First-principles data

- PbFCl-type CaHCl (space group P4/nmm): r2SCAN+rVV10 maximum M2 (longitudinal acoustic mode) 7.23 10⁻¹⁵ s³/kg, max. Brillouin FOM (n⁷p²/ρv) 172 10⁻⁹ m² s/kg, dn_avg/dP 10.43 10⁻³ per GPa, maximum stress-optic constant C 3.48 per TPa
- monoclinic ordered Cd0.25Zn0.75CN2 (space group C2): r2SCAN+rVV10 maximum M2 (longitudinal acoustic mode) 7.82 10⁻¹⁵ s³/kg, max. Brillouin FOM (n⁷p²/ρv) 242.4 10⁻⁹ m² s/kg, dn_avg/dP 12.68 10⁻³ per GPa, maximum stress-optic constant C 23.2 per TPa